Q: What does DFT-PBEsol give for MgCu2I4 (I-42m)?
A: The elastic stiffness coefficient c13 is 16.28 GPa, the elastic stiffness coefficient c33 is 25.79 GPa, the elastic stiffness coefficient c44 is 12.74 GPa, the isotropic Poisson ratio (VRH) is 0.298, the vL (polycrystal) is 2.635 km/s and the polycrystalline transverse sound velocity is 1.414 km/s.

Q: What does r2SCAN with HSE06 band edges give for interstitial As in wurtzite ZnO (P63mc) (remark: further charges may be stable)?
A: The ZPL for capture of a valence-band hole (initial charge state +1) is 1.68 eV and the full width at half maximum of the emission band at 300 K for hole capture at charge +1 is 0.60 eV.

Q: What does DFT-r2SCAN give for Mn5Ga2Si (I4/mmm)?
A: The Si 3p orbital occupancy per atom is 3.3 and the barycentre of the filled part of the Si 3p band referenced to the Fermi energy is -4.41 eV.

Q: What does DFT-r2SCAN give for HfSnO4 (I-4m2) (at 300 K)?
A: The median phonon group velocity (heat-carrying modes, minimum-κ direction) is 2.0 km/s and the κ-weighted median phonon lifetime for transport along the least conductive direction is 26 ps.

Task: estimate the r2SCAN+rVV10 with HSE06 band edges result for a zinc vacancy in MgZnSe2 (Pmc2_1).
Answer: charge-state transition level (2-/1-) referenced to the VBM 1.58 eV and charge-state transition level (2-/1-) under the CBM 1.42 eV

Task: estimate the DFT-r2SCAN result for Hf2Ni3Sn2 (R3m).
Answer: D(EF) 0.40 per eV per atom

Task: estimate the DFT-HSE06 result for BaUTe4 (C2/m).
Answer: calculated VBM–CBM gap 0.00 eV

Q: What does DFT-r2SCAN give for CdCl2-type MgCl2?
A: The ρ_calc is 2.26 g/cm³, the decomposition energy (negative if stable) is -1439 meV/atom and the E_coh is 3.60 eV per atom.
As measured, MgCl2 (R-3m) has a density of 2.33 g/cm³ (hexagonal) and a cohesive energy of 245.69 kcal/mol (single crystal, 0 K).